First-principles data

Formula	Space group	System	Theory	Remark	Result
C16H4N4Cl4	P-1, triclinic	-	r2SCAN	-	r²SCAN energy gap without spin-orbit interaction 1.70 eV
hafnon (HfSiO4)	-	interstitial Cl	r2SCAN with HSE06 band edges	-	unpaired electron number in the q = +4 state 1; unpaired electron number in the q = +3 state 0.00; unpaired electron number in the q = +1 state 0.00; unpaired electron number in the q = -1 state 0.00
Ca6ThO8	Fm-3m	-	HSE06	-	theoretical direct gap E_g^dir 5.30 eV; theoretical band gap with SOC 4.81 eV
anatase TiO2	-	Ti-site Be, growth conditions giving the lowest defect formation energy	r2SCAN with HSE06 band edges	further charges may be stable	E_f(q = +1, E_F = E_VBM) 2.36 eV; E_f(q = 0, E_F = E_VBM) 3.92 eV; E_f(q = -2, E_F = E_VBM) 6.77 eV
AuSn4 (010) [Ccce] on TiS3 (10-1) [P2_1/m]	-	-	r2SCAN+rVV10	-	smallest cross-interface atomic separation 2.67 Å; dipole potential step across the interface -0.54 eV
MgGaCrO4	P4122	-	r2SCAN+U	-	E above hull 22 meV per atom; ρ 4.80 g/cm³
YSc4Mg	P4/mmm, tetragonal	-	r2SCAN	-	unscreened Drude plasma energy 2.42 eV; smallest principal value of unscreened ħω_p 1.68 eV; lowest-energy plasmon 12.41 eV; localised surface plasmon Q factor (−ε_1/ε_2) for 633 nm light 0.20; total solar absorptance of an opaque surface 44 %; light transmittance τ_v of a 10 nm layer 32 %
C26H20N2O4S4	P-1, triclinic	-	r2SCAN+rVV10 shifted to the HSE06 gap	-	theoretical offset of the absorption onset above the band gap 0.00 eV; absorption threshold for vertical transitions at α = 10 μm⁻¹ 1.75 eV; ideal solar cell efficiency for a 0.5 μm thick absorber with direct absorption only 25.4 %
GaN	P4_2/mnm, tetragonal	at a temperature of 600 K	r2SCAN	-	lattice thermal conductivity κ_L in the a direction 55 W/m-K; κ_lat (b axis) 55 W/m-K; lattice thermal conductivity κ_l in the c direction 75 W/m-K
VMoF6	R-3, rhombohedral	-	AM05	-	net magnetization 0.62 μB per atom
TaNbW4	P-3m1	(11-20) surface, 9.0 Å film	r2SCAN	-	⟨d_NN⟩ 2.689 Å; vertical distance between the film's topmost and bottommost nuclei 6.903 Å; separation of the closest pair of atoms 2.660 Å
YPdAuAg	F222	-	MACE-MPA-0 (machine-learned potential)	doubtful: it relaxed to a cell whose proportions differ from the given one's by over 8%	atomic volume 19.5 A^3/atom
Mg2Ag8Au	C2/m, monoclinic	-	r2SCAN	-	atomic volume 17.5 A^3/atom
HfTi2Pt4Sb4	I-42m, tetragonal	n-type conduction	r2SCAN + SOC	The undoped crystal's own electrons and holes change the coefficient by 10 μV/K or more up to 10¹⁹ per cm³ at 900 K, and the second set's often at heavier doping and lower temperature too. Those values hang on the gap, and on giving electrons and holes the same relaxation time. HSE06 gives these bands a gap of 1.36 eV	900 K Seebeck coefficient when doped to 1e+18 carriers per cubic centimeter -196 μV K⁻¹; 900 K Seebeck coefficient when doped to 1e+19 carriers per cubic centimeter -512 μV K⁻¹; 900 K Seebeck coefficient when doped to 1e+20 carriers per cubic centimeter -343 μV K⁻¹; 900 K Seebeck coefficient when doped to 1e+21 carriers per cubic centimeter -168 μV K⁻¹
CuFeCl3Br	P1	neutral Cl vacancy (site 3 of 3), 24-atom cell	HSE06	-	theoretical energy gap between occupied and unoccupied states 1.395 eV; total spin magnetic moment of the cell 1 μ_B; maximum site-projected spin moment 3.963 μ_B
Sc2Fe3Ga	R-3m	-	r2SCAN	-	Fermi-level density of states 0.61 per eV per atom
AgCu2RuF8	P-1, triclinic	-	r2SCAN+U	-	average Bader charge of Ag 0.83 e; average Bader charge of Cu 1.39 e; average Bader charge of Ru 1.89 e; average Bader charge of F -0.69 e
Pd6Sn2Se	P-62m	-	r2SCAN	-	ω_p 4.15 eV; Fermi-surface rms average of v_F 6.46 ×10⁵ m/s; resistivity–mean free path product (ρλ) 19.2 ×10⁻¹⁶ Ω m²; lowest free-carrier plasma energy 4.09 eV; ω_p,max 4.26 eV; ρλ product along the best axis 17.4 ×10⁻¹⁶ Ω m²
Zr8Ir	I4/mmm, tetragonal	-	r2SCAN	-	elastic stiffness C11 116 GPa; elastic stiffness C12 112 GPa; elastic stiffness C13 86.4 GPa; elastic stiffness C33 132 GPa; elastic stiffness C44 40.8 GPa; elastic stiffness C66 44.4 GPa
FeSbSe	P2_1/c, monoclinic	at a temperature of 300 K	r2SCAN	-	cubic force at classical thermal amplitudes (% of harmonic) 13; 100 × τ_4ph⁻¹/τ_total⁻¹ for heat-carrying modes 2; percent of lattice heat conduction due to interband phonon tunneling 1
sillenite-type Bi12TiO20	-	Ti antisite on the Bi site	r2SCAN with HSE06 band edges	further charges may be stable	zero-phonon energy for hole capture at a centre of charge 0 2.93 eV; Franck–Condon shift for hole capture at charge 0 0.99 eV; average phonon energy for hole capture in charge state 0 65 meV; Huang–Rhys factor S (lower bound, hole capture, q = 0) 15.2; classical activation barrier to radiationless hole capture at a centre of charge 0 0.94 eV; vertical emission energy for radiative hole capture by the 0 state 1.94 eV
Si(SeO3)2	P2_1/c, monoclinic	-	r2SCAN	-	√⟨u_a²⟩ of Si at 298 K 0.062 Å; rms displacement u_rms of Si along [010] at T = 298 K 0.077 Å; rms thermal displacement of Si atoms parallel to c at 298 K 0.071 Å; √⟨u_a²⟩ of Se at 298 K 0.068 Å; rms displacement u_rms of Se along [010] at T = 298 K 0.079 Å; rms thermal displacement of Se atoms parallel to c at 298 K 0.074 Å
Ba4GaBi8	Pmm2, orthorhombic	-	r2SCAN+rVV10	-	ρλ along the worst axis 103 ×10⁻¹⁶ Ω m²
TaW2B	Cmcm, orthorhombic	(112) surface	r2SCAN	-	surface formation energy 3.53 J m⁻²
MgZn4InAlO8	P21/c	-	r2SCAN	-	net magnetization 0.00 μB per atom
CaGe4O9	C2, monoclinic	(001) surface, O termination above Ge, from the bulk band edges	r2SCAN	-	surface ionization potential 8.18 eV
CuIn2PS2	I-4m2, tetragonal	(100) surface, CuIn2PS2 termination above CuIn2PS2, from the bulk band edges	HSE06	-	surface ionization potential 5.52 eV
Zr2Mo2C3	C2/m, monoclinic	-	r2SCAN	-	PDOS(E_F) of zirconium 4d orbitals per eV per atom of Zr 0.39; PDOS(E_F) of molybdenum 4d orbitals per eV per atom of Mo 0.84; PDOS(E_F) of carbon 2p orbitals per eV per atom of C 0.14
FeAlSn	I4mm, tetragonal	-	PBEsol	-	average DOS within approximately ±0.2 eV of the Fermi level 0.211 states/eV per atom; Fermi velocity averaged over the Fermi surface 5.525 10⁵ m/s; near-E_F spin polarization 74.74 %; maximum site-projected spin moment 1.172 μ_B
MgVFe4	F-43m, cubic	-	r2SCAN	-	modulus of rigidity 82.0 GPa; Young modulus 201 GPa; negative ratio of transverse to axial strain 0.22; ρ 6.17 g/cm³; incompressibility K 121 GPa; A^U 0.16
Ce2WC2	P4_2/mnm, tetragonal	(101) surface, Ce termination above C	r2SCAN	-	work function 2.50 eV
SbAl2B2As5	R3m, rhombohedral	-	r2SCAN	-	ρ 4.615 g/cm³; ⟨d_NN⟩ 2.274 Å; a-axis lattice constant 3.721 Å; c-axis lattice parameter 51.49 Å; avg. NN distance at the Sb site (4 neighbors) 2.809 Å